Simulation summary

rhombohedral CuHfO<sub>3</sub> (R3c) by r2SCAN (remark: another spin order may be lower) => total spin moment per formula unit 1.0 μB
AgCr2S4 (Fd-3m) by r2SCAN => net moment 5.12 μB/formula unit
Sr2GeO3 (P-3) by r2SCAN => magnetic moment per formula unit 0.00 μB
Co2Pt2Cu3 (C2/m) by HSE06 (remark: another spin order may be lower) => total magnetic moment 4.82 μB/formula unit
FeCuN (P4/nmm) by PBEsol (remark: another spin order may be lower) => magnetic moment per formula unit 1.99 μB
hexagonal EuAuAs (P6<sub>3</sub>/mmc) by HSE06 => net magnetic moment 6.99 μB/formula unit
tetragonal NaFeO<sub>2</sub> (P4<sub>1</sub>2<sub>1</sub>2) by r2SCAN+U => magnetic moment 0.00 μB per formula unit
orthorhombic Li<sub>2</sub>HgBr<sub>4</sub> (Pmn2<sub>1</sub>) by PBEsol => net magnetic moment 0.00 μB/formula unit
Sr2Ru3Si3 (P4/nmm) by r2SCAN => magnetic moment 0.00 μB/formula unit
Mo3Sb7 (Im-3m) by AM05 => total magnetic moment 0.00 μB/formula unit
monoclinic AgCrS<sub>2</sub> (C2/m) by PBE => total magnetic moment 0.00 μB per formula unit
SeS7 (P-1) by r2SCAN+rVV10 => net moment per formula unit 0.00 μB